Simulation summary

* Fe5Ta3O15 (space group C2/c, monoclinic): r2SCAN total magnetic moment 0.00 μB/formula unit
* Mn2InN (space group P63/mmc, hexagonal): HSE06 (remark: not the ground state) total magnetic moment 6.67 μB/formula unit
* Cu2GeS4 (space group P-3m1, trigonal): PBEsol total magnetic moment 0.00 μB/formula unit
* RbZn2P3 (space group Imm2): r2SCAN total magnetic moment 0.00 μB/formula unit
* YNi12Si6 (space group R-3m, rhombohedral): PBE total magnetic moment 0.00 μB/formula unit
* CoPO4 (space group P3121): r2SCAN (remark: other calculations of this phase find no net moment) total magnetic moment 4.00 μB/formula unit
* ScTaAlC (space group P63mc, hexagonal): PBE total magnetic moment 0.00 μB/formula unit
* ZnSO4 (space group Pnma, orthorhombic): r2SCAN+rVV10 total magnetic moment 0.00 μB/formula unit
* Co2Ni2Pb3Sb9 (space group Cm, monoclinic): PBE total magnetic moment 0.00 μB/formula unit
* rock-salt RbBr (space group Fm-3m): r2SCAN+rVV10 total magnetic moment 0.00 μB/formula unit
* MgMn5O7F (space group R3m, rhombohedral): r2SCAN+U total magnetic moment 0.00 μB/formula unit
* KCa2LaF8 (space group I4/mmm, tetragonal): r2SCAN total magnetic moment 0.00 μB/formula unit
* Mn2CoGe (space group Imm2, orthorhombic): r2SCAN total magnetic moment 0.00 μB/formula unit
* SrPtC4 (space group P6/mmm): r2SCAN total magnetic moment 0.00 μB/formula unit
* MnFeInGa (space group Pmmm, orthorhombic): PBEsol (remark: another spin order may be lower) total magnetic moment 4.62 μB/formula unit
* La6N2TeI2 (space group C2/m, monoclinic): r2SCAN+rVV10 total magnetic moment 0.00 μB/formula unit
* RuIr2Sn7 (space group I4/mmm, tetragonal): r2SCAN total magnetic moment 0.00 μB/formula unit
* 2H-AgCoO2: r2SCAN+rVV10 total magnetic moment 0.00 μB/formula unit
* TiV2MoO8 (space group P-1, triclinic): r2SCAN+rVV10 (remark: another spin order may be lower) total magnetic moment 3.99 μB/formula unit
* Sn(OH)Br (space group R-3): r2SCAN+rVV10 total magnetic moment 0.00 μB/formula unit
* SbFeO3 (space group P4mm, tetragonal): HSEsol total magnetic moment 0.00 μB/formula unit
* ZnThWO6 (space group Cm): r2SCAN total magnetic moment 0.00 μB/formula unit
* Mn2FeGa (space group Fm-3m): rVV10 (remark: other calculations of this phase find no net moment) total magnetic moment 6.94 μB/formula unit
* YVS3 (space group C2/m): r2SCAN+rVV10 (remark: the magnetic order is undecided) total magnetic moment 2.0 μB/formula unit